Computed values

When LiMn₅O₆ (P1̄) is calculated with r²SCAN+U, the unit cell volume is 124.2 Å³, the number of formula units Z is 1 and the volume per atom is 10.35 Å³.
When antiperovskite Tm₃InN is calculated with r²SCAN, the unit cell volume (Z = 1) is 103.8 Å³ and the volume per atom is 20.77 Å³.
We ran r²SCAN+D4 on WTeSe (P-3m1) and found that its conventional cell volume is 139.6 Å³ and its number of atoms in the cell is 6.
When YSbV2O8 (P2) is calculated with r²SCAN, the conventional cell volume (12 atoms) is 176.7 Å³ and the volume per atom is 14.73 Å³.
We ran r²SCAN on NbFeCo (Imma) and found that its unit-cell volume (Z = 4) is 161.5 Å³ and its volume per atom is 13.46 Å³.
We ran HSE06 on MnCd₃O₄ (Pmmm) and found that its volume of the conventional unit cell is 100.3 Å³ and its number of formula units Z is 1.
When Al5PAs3Sb (Imm2) is calculated with PET-MAD-S 1.6+D3(BJ) (machine-learned potential), the volume of the conventional unit cell is 465.8 Å³ and the number of formula units Z is 2.
We ran rev-vdW-DF2 on Ge₂Ga₂O₅ (P3̄m1) and found that its conventional cell volume is 107.0 Å³ and its number of atoms in the cell is 9.
When Mg5ZnO6 (C2/m) is calculated with rigid-ion Morse (force field), the volume of the conventional unit cell (Z = 2) is 226.7 Å³.
We ran r²SCAN+rVV10 on Pb₂P₂Se₆ (lead hexaselenohypodiphosphate) (P2₁/c) and found that its volume of the conventional unit cell (Z = 2) is 520.4 Å³.
When B20 cobalt monosilicide (P2₁3) is calculated with revPBE, the cell volume V (Z = 4) is 87.66 Å³.
When Ca11As4Se5 (P-1) is calculated with r²SCAN, the unit cell volume is 594.8 Å³ and the number of atoms in the cell is 20.
We ran PET-OMat-S (machine-learned potential) on LaScO3 (P3m1) and found that its volume of the unit cell (5 atoms) is 70.93 Å³.
We ran EAM (force field) on Fe₄NiPt₅Cu₂ (I4/mmm) and found that its volume of the conventional unit cell (24 atoms) is 298.6 Å³.
We ran r²SCAN on GeTiO3 (Amm2) and found that its cell volume is 121.7 Å³ and its number of formula units Z is 2.
When Sc4ZnAuAg6 (I4mm) is calculated with r²SCAN+rVV10+SOC, the unit cell volume is 431.8 Å³ and the number of formula units Z is 2.
When BaFeN₃ (C2/m) is calculated with r²SCAN, the cell volume V (Z = 4) is 376.2 Å³.
When BaTi₆O₁₃ (barium hexatitanate) (P1̄) is calculated with HSE06, the volume of the conventional unit cell (40 atoms) is 458.4 Å³ and the volume per atom is 11.46 Å³.
We ran vdW-DF3-opt1 on Au6Zn2Cu (P-1) and found that its unit cell volume (9 atoms) is 142.7 Å³.
We ran MACE-MPA-0 (machine-learned potential) on Ga₄P₃As (P4̄3m) and found that its unit cell volume (8 atoms) is 172.3 Å³.
When KBaRhH₆ (F4̄3m) is calculated with r²SCAN, the volume of the conventional unit cell (Z = 4) is 513.4 Å³ and the volume per atom is 14.26 Å³.
When Ca₂SiCO₆ (R32) is calculated with PBE, the unit cell volume (hexagonal axes, 30 atoms) is 407.4 Å³.
We ran MACE-MPA-0 (machine-learned potential) on CaYS₂ (P4/mmm) and found that its unit cell volume (4 atoms) is 88.03 Å³.
When K₂CuMoF₆ (P3̄m1) is calculated with r²SCAN+U, the unit cell volume is 158.6 Å³, the number of formula units Z is 1 and the volume per atom is 15.86 Å³.
When CoTaNbSb₃ (I2₁2₁2₁) is calculated with PBEsol, the unit-cell volume (Z = 4) is 456.3 Å³.
We ran PBEsol on ZrV₂Se₄ (Cm) and found that its cell volume (14 atoms) is 269.4 Å³.
We ran r²SCAN+rVV10 on Hf₃MoAs₆ (P2₁/m) and found that its unit-cell volume is 1454 Å³, its number of formula units Z is 8 and its volume per atom is 18.18 Å³.
We ran r²SCAN+rVV10 on Ca₂Au₂Bi (Cmmm) and found that its cell volume is 248.2 Å³ and its number of atoms in the cell is 10.
When Hf₃TiTa₄Ge₄ (I4mm) is calculated with PBEsol, the unit cell volume is 422.7 Å³ and the number of formula units Z is 2.
When CuAgSiSe₃ (P1) is calculated with PET-OMat-S (machine-learned potential), the conventional cell volume (Z = 1) is 139.8 Å³ and the volume per atom is 23.30 Å³.
When AgGaO₂ (silver gallium oxide) (P4/mmm) is calculated with rev-vdW-DF2, the unit cell volume is 51.60 Å³ and the number of atoms in the cell is 4.
When Nb₂Mo₂CN₃ (P3m1) is calculated with PBEsol, the conventional cell volume is 82.15 Å³, the number of formula units Z is 1 and the volume per atom is 10.27 Å³.